orthorhombic AlHfMo in Cmcm, No. 63
functional: r2SCAN, quasi-harmonic to first order
average linear CTE at 300 K (r2SCAN): 6.8 ppm/°C
r2SCAN average linear TEC in the range 300–1000 K: 7.2 ppm/°C
average Grüneisen parameter at 300 K (r2SCAN): 1.46
thermal pressure coefficient αK_T at 300 K calculated with r²SCAN: 3.22 MPa/K